KHfSe<sub>2</sub> in P6<sub>3</sub>/mmc by DFT-r2SCAN => cell volume (Z = 2) 199.8 Å³, volume per atom 24.98 Å³
cubic rubidium lead bromide in Pm-3m by r²SCAN+rVV10 => cell volume 202.2 Å³, number of atoms in the cell 5, volume per atom 40.45 Å³